{"compound": "beta-zirconium monosilicide", "system": "silicon–zirconium anti-site defect pair, charge: 0", "method": "r²SCAN", "antisite pair formation energy (nearby sites) [eV]": 5.67}
{"compound": "Cu2CdSiSe2S2", "space_group": "C2", "system": "F on S's site, in the growth that favours it most", "method": "r2SCAN with HSE06 band edges", "formation energy with the Fermi level at midgap [eV]": 1.49}
{"compound": "Ba(OH)2·H2O", "space_group": "Pmc21", "system": "electron transport", "method": "r2SCAN + SOC", "max. power factor/τ (T = 300 K) [×10¹⁰ W/(m K² s)]": 3.0, "max. power factor/τ (T = 600 K) [×10¹⁰ W/(m K² s)]": 8.1, "max. power factor/τ (T = 900 K) [×10¹⁰ W/(m K² s)]": 14}
{"compound": "CoNa2Si4O10", "space_group": "P-1", "method": "HSE", "theoretical minimum direct energy gap [eV]": 4.53}
{"compound": "Mn2CaF6", "space_group": "P42/mnm", "method": "r2SCAN+U shifted to the HSE06 gap", "absorption threshold for vertical transitions at α = 1 μm⁻¹ [eV]": 6.37, "theoretical offset of the absorption onset above the band gap [eV]": 1.10, "absorption threshold for vertical transitions at α = 10 μm⁻¹ [eV]": 7.21, "optical absorption coefficient for vertical transitions at a wavelength of 589 nm [per μm]": 0.00, "limiting efficiency of a 0.5-micrometre-thick solar cell based on the direct absorption spectrum [%]": 0.0}
{"compound": "KCuS", "space_group": "Pnma", "method": "r2SCAN+rVV10", "energy above the ground-state hull [meV atom⁻¹]": 24, "E_coh [eV/atom]": 3.54, "crystallographic density D_x [g/cm^3]": 2.61}
{"compound": "BiTlSTe", "space_group": "R3m", "system": "lattice parameters set to KBiSTe values", "method": "HSE", "lowest q = 0 optical phonon frequency ν_opt (minus sign if imaginary) [cm⁻¹]": 37.22}
{"compound": "trigonal Er2O2Se(0001)/orthorhombic Sc2Se3(001) junction", "method": "r2SCAN+rVV10", "W_sep [J/m2]": 0.83, "shortest film–substrate distance [Å]": 2.00, "interfacial dipole energy [eV]": -0.91}